Calculated properties

[r2SCAN meta-GGA] Nb4 Pd1 Ta3 in Pmmm: B0 = 193 GPa
[r2SCAN meta-GGA] Ga5 Ru1 U1 in P4/mmm, [110]–[001] shear strain: +3.6% (remark: not the ground state): DOS near EF (about ±0.2 eV) = 0.501 states/eV per atom, degree of spin polarisation around EF = 23.42 %, largest local magnetic moment (spin contribution) = 2.192 μ_B
[HSE06 hybrid DFT] Mg5CdO6 in C2/m: calculated band gap Eg = 4.55 eV
[r2SCAN+rVV10] Ba3Ta2Se9 in P21/c: m* of holes at 3° from the normal to (100) = 0.78 m_0, effective hole mass parallel to b = 1.5 m_0, m* of holes at 3° from the c-axis = 3.3 m_0
[r2SCAN+rVV10 with HSE06 band edges] S2 Zr1 in R-3m, Zr vacancy defect (remark: further charges may be stable): 0–0 transition energy for hole capture starting from charge state -2 = 0.82 eV
[r2SCAN meta-GGA] O13 Pb4 Sc1 Ta3 in R3m: electron effective mass for density of states calculations = 0.40 m_0, effective density of states at the conduction band edge at 300 K = 6.3e+18 cm^-3, energy of the next conduction band above the lowest one = 1.91 eV, hole eff. mass = 4.5 m_0, hole DOS mass mdh = 9.4 m_0, 300 K effective density of valence-band states NV = 7.2e+20 cm^-3
[optB86b-vdW] Mn1 Os1 Si4 in P4/mmm: lowest optical phonon frequency at Γ (imaginary shown as negative) = 84.10 cm-1
[r2SCAN + spin-orbit coupling] Al1 Hf1 Ir1 Ru1 in F-43m, positive charge carriers (holes) (remark: The undoped crystal's own electrons and holes change the coefficient by 10 μV/K or more up to 10¹⁹ per cm³ at 300 K, up to 10¹⁹ at 600 K and up to 10²⁰ at 900 K, and the second set's often at heavier doping and lower temperature too. Those values, of which some even have their sign reversed, hang on the gap, and on giving electrons and holes the same relaxation time. HSE06 gives these bands a gap of 0.49 eV): highest power factor normalised by the relaxation time at 300 K with a Seebeck coefficient of magnitude no less than 100 microvolts per K = 2.9 ×10¹⁰ W/(m K² s), highest power factor normalised by the relaxation time at 900 K with a Seebeck coefficient of magnitude no less than 100 microvolts per K = 27 ×10¹⁰ W/(m K² s)